First-principles data

Calculations on Al$_{2}$NP (#31) (under an applied pressure of 3 GPa) with PET-MAD-S 1.6 (machine-learned potential) yield a κ$_{l}$,avg (300 K) of 37.94 W/m-K and a lattice thermal conductivity (κ$_{xx}$ + κ$_{yy}$ + κ$_{zz}$)/3 at 300 K with one isotope per element of 37.95 W/m-K.
Calculations on ScMoGe (Pnma) with DFT-r2SCAN yield a distance between the nearest molybdenum and germanium atoms of 2.59 Å and a distance between the nearest scandium and germanium atoms of 2.78 Å.
Calculations on TlPd$_{2}$TiO$_{5}$ (#74) with DFT-r2SCAN yield a ΔH$_{f}$ of -1.47 eV per atom.
Calculations on Tl$_{2}$HgPuS$_{4}$ (#10) with r2SCAN+rVV10 yield a net magnetic moment μ of 0.00 μ_B/atom.
With DFT-r2SCAN, we obtain for Ca4RhIn (C2/c) an interband ε$_{2}$ at 3 eV of 6.8 and an interband ε$_{2}$ at 5 eV of 3.8.
With DFT-r2SCAN, we obtain for Y$_{4}$Mg$_{3}$Ru$_{2}$ (#10) a spectral position of the reflectivity minimum of 400 nm and a reflectance at the dip of 48 %.
With DFT-r2SCAN, we obtain for LaSc$_{4}$In$_{5}$ (#123) a free-carrier plasma frequency of 2.83 eV, a square root of the mean-square Fermi velocity of 3.67 ×10⁵ m/s, a ρ·λ of 26.9 ×10⁻¹⁶ Ω m², a smallest intraband plasma frequency of 1.83 eV, a maximum plasma energy ħω_p of 3.22 eV and a best-axis ρλ of 20.4 ×10⁻¹⁶ Ω m².
With r2SCAN+SOC, we obtain for Ag$_{4}$Au$_{2}$TaNbSe$_{7}$S (#6) a mean atomic volume of 28.9 Å^3/atom.